Calculated properties

- tetragonal cesium indium bromide (CsIn$_{4}$Br$_{5}$) (No. 87): vdW-DF3-opt2 cell volume V 756.1 Å³, number of atoms in the cell 20, volume per atom 37.81 Å³
- CuCo4Ni3 (C2/m): SevenNet-l3i5 (machine-learned potential) unit cell volume (16 atoms) 174.0 Å³, volume per atom 10.88 Å³
- Sn2Si3Ge5 (Cm): DFT (PBE) unit-cell volume 496.0 Å³, number of formula units Z 2
- rhombohedral copper tin sulfide (Cu$_{3}$Sn$_{2}$S$_{2}$) (No. 166): r²SCAN+D3(BJ) unit cell volume (hexagonal axes, Z = 3) 362.2 Å³
- trigonal Ba-Mg-Ag-Zn compound Ba$_{3}$Mg$_{2}$Ag$_{4}$Zn$_{2}$ (No. 164): r2SCAN meta-GGA unit-cell volume (11 atoms) 322.6 Å³
- cubic rubidium silver cobalt chloride (Rb$_{2}$AgCoCl$_{6}$) (No. 225): r²SCAN+rVV10 unit cell volume (Z = 4) 945.2 Å³, volume per atom 23.63 Å³
- cubic Sr-Ag-Bi compound Sr$_{2}$AgBi (No. 221): r2SCAN meta-GGA unit cell volume 521.7 Å³, number of formula units Z 4, volume per atom 32.60 Å³
- hexagonal hafnium zirconium cobalt arsenide (Hf$_{3}$Zr$_{3}$CoAs$_{2}$) (No. 189): r2SCAN meta-GGA conventional cell volume 171.1 Å³, number of atoms in the cell 9
- K2Ta4O11 (R-3c): r²SCANh volume of the unit cell (hexagonal axes) 1255 Å³, number of atoms in the cell 102
- Ca(N3)2 (Fddd): r²SCAN+rVV10 cell volume 721.8 Å³, number of atoms in the cell 56
- rhombohedral GeSi$_{8}$C (No. 160): MACE-MPA-0 (machine-learned potential) volume of the conventional unit cell (hexagonal axes) 564.0 Å³, number of atoms in the cell 30
- CaY3Ag4 (P4/mmm): r²SCAN+rVV10 volume of the conventional unit cell 188.9 Å³, number of formula units Z 1, volume per atom 23.61 Å³
- orthorhombic Ba$_{2}$P$_{2}$O$_{7}$ (No. 38): r2SCAN meta-GGA unit cell volume 1085 Å³, number of formula units Z 6
- monoclinic yttrium indium iodide (YInI$_{4}$) (No. 12): r²SCAN+rVV10 volume of the conventional unit cell (Z = 2) 508.9 Å³, volume per atom 42.41 Å³
- rhombohedral CuInOS (No. 160): DFT (PBEsol) unit cell volume (hexagonal axes) 175.4 Å³, number of atoms in the cell 12
- ZnY2GeN4 (I-42m): r2SCAN meta-GGA conventional cell volume (16 atoms) 236.1 Å³
- hexagonal GeSb$_{4}$Te$_{7}$: rVV10 unit cell volume 397.3 Å³, number of atoms in the cell 12, volume per atom 33.11 Å³
- orthorhombic Mo$_{2}$AsP (No. 26): DFT (PBEsol) conventional cell volume 120.2 Å³, number of formula units Z 2
- rhombohedral indium hafnium bromide (In$_{2}$HfBr$_{6}$) (No. 148): r²SCAN+rVV10 unit-cell volume (hexagonal axes, Z = 3) 851.3 Å³, volume per atom 31.53 Å³
- hexagonal potassium gallium silicide (KGaSi) (No. 187): PBEsol+D3(BJ) volume of the unit cell 77.01 Å³, number of atoms in the cell 3
- tetragonal Nb-Re compound Nb$_{8}$Re (No. 139): HSE12s unit cell volume (18 atoms) 312.3 Å³, volume per atom 17.35 Å³
- La4PSb2As (Cmmm): DFT (PBEsol) cell volume V 490.8 Å³, number of atoms in the cell 16
- monoclinic Li$_{2}$BiSbTe$_{4}$ (No. 10): r2SCAN meta-GGA cell volume (8 atoms) 234.4 Å³
- TiSn2Se6 (R-3): HSE06+D3(BJ) volume of the unit cell (hexagonal axes) 637.0 Å³, number of atoms in the cell 27
- orthorhombic magnesium mercury selenide (Mg$_{3}$HgSe$_{4}$) (No. 65): r2SCAN meta-GGA cell volume V 344.1 Å³, number of atoms in the cell 16
- tetragonal NaGaGeSe$_{4}$ (No. 82): HSE06 hybrid DFT volume of the conventional unit cell 396.7 Å³, number of atoms in the cell 14
- trigonal Ru-Cu compound Ru$_{2}$Cu (No. 164): DFT (PBEsol) volume of the unit cell 38.94 Å³, number of atoms in the cell 3
- MnP-type PtSi: DFT (PBEsol) conventional cell volume (Z = 4) 119.6 Å³, volume per atom 14.95 Å³
- tetragonal Mo-Sn-Bi compound Mo$_{15}$Sn$_{2}$Bi$_{2}$ (No. 123): r²SCAN+rVV10 unit-cell volume 349.2 Å³, number of atoms in the cell 19
- trigonal Se (No. 152): PBE+D3(BJ) (remark: doubtful: it relaxed to a cell whose proportions differ from the given one's by over 8%) volume of the unit cell (3 atoms) 73.30 Å³
- YCuMg2S4 (Cmcm): r2SCAN meta-GGA unit-cell volume (Z = 4) 586.6 Å³, volume per atom 18.33 Å³
- monoclinic scandium thallium indium selenide (Sc$_{2}$TlInSe$_{4}$) (No. 10): r²SCANh+SOC cell volume (8 atoms) 206.4 Å³